Task: estimate the r²SCAN result for CdZrF6 (#225).
Answer: conventional cell volume 606.1 Å³ and number of atoms in the cell 32

Task: estimate the HSE result for Ta10NiPt (#12).
Answer: unit cell volume (24 atoms) 411.2 Å³ and volume per atom 17.13 Å³

Task: estimate the GGA-PBEsol result for WAl (#2) (remark: doubtful: it relaxed to a cell whose proportions differ from the given one's by over 8%).
Answer: unit cell volume 30.13 Å³ and number of atoms in the cell 2

Task: estimate the r²SCAN result for scheelite SrWO4 (#88).
Answer: unit cell volume 351.8 Å³ and number of atoms in the cell 24

Q: What does DFT-LDA give for cubic BaSnO3 (remark: doubtful: the pseudopotential, basis or grid may have caused an error)?
A: The unit-cell volume is 69.19 Å³ and the number of atoms in the cell is 5.

Q: What does r2SCAN+U give for VSi2O6 (#15)?
A: The volume of the unit cell is 409.0 Å³, the number of formula units Z is 4 and the volume per atom is 11.36 Å³.

Q: What does r²SCAN give for RuSi (#194)?
A: The cell volume is 56.55 Å³ and the number of formula units Z is 2.

Q: What does PET-OMat-S (machine-learned potential) give for Cd3Se2Te (#156)?
A: The cell volume is 191.9 Å³, the number of formula units Z is 1 and the volume per atom is 31.98 Å³.

Task: estimate the r²SCAN result for Nb2Cr6Sn (Immm).
Answer: cell volume (Z = 2) 248.2 Å³

Task: estimate the r²SCAN result for CrTi2NbN4 (R3m).
Answer: unit cell volume (hexagonal axes, 24 atoms) 232.9 Å³

Task: estimate the optPBE-vdW result for MgHg2Zn3S6 (P3m1).
Answer: unit cell volume 276.9 Å³ and number of formula units Z 1

Task: estimate the r2SCAN+rVV10 result for CsNO3-II.
Answer: unit cell volume 756.4 Å³ and number of atoms in the cell 45

Task: estimate the optB88-vdW result for TiIn7 (Fm-3m).
Answer: unit cell volume 782.7 Å³ and number of formula units Z 4

Q: What does r2SCAN+rVV10 give for NaPaO3 (P4/nmm)?
A: The volume of the unit cell is 122.9 Å³ and the number of atoms in the cell is 10.

Task: estimate the GGA-PBEsol result for rock-salt HfC.
Answer: unit cell volume (8 atoms) 97.93 Å³

Task: estimate the r²SCAN result for HfAuAgZn (#44).
Answer: unit-cell volume (8 atoms) 138.5 Å³